Computed values

compound & symmetry & method & theoretical band gap [eV] & expt. \\
\hline
Ca$_{3}$In$_{4}$Sn & Cmcm & r2SCAN & 0.00 & - \\
Cs$_{2}$CeScSe$_{4}$ & P$\bar{3}$m1 & HSE06 & 2.48 & - \\
CaVTeO$_{6}$ & P$\bar{3}$1c & r2SCAN & 0.78 & - \\
CoNi$_{3}$Ge$_{4}$ & Pm & r2SCAN & 0.00 & - \\
CdSn$_{3}$GeTe$_{3}$Se$_{2}$ & P3m1 & r2SCANh & 1.00 & - \\
GdZnSbO & P4/nmm & HSE06 & 0.97 & - \\
K$_{7}$O$_{2}$ICl$_{2}$ & I4/mmm & r2SCAN+rVV10 & 1.21 & - \\
Rb3Ca2NpS6 & C2/m & HSE06 & 1.91 & - \\
HfSiO4 & I41/amd & r2SCAN+rVV10 & 6.02 & HfSiO4 (amorphous): band gap = 6.0 eV \\
HfNbN & P3m1 & HSE06 & 0.00 & - \\
SbTeS$_{4}$ & P2/m & rev-vdW-DF2 & 0.00 & - \\
O3-NaScO2 & R-3m & HSE06 & 5.83 & - \\